monoclinic AlAgS2 (space group C2/c) | r2SCAN | average Ag-site bond length (6 nearest neighbors): 2.779 Å